Calculated properties

[HSE06 hybrid DFT] foordite SnNb₂O₆: conventional cell volume (36 atoms) = 466.9 Å³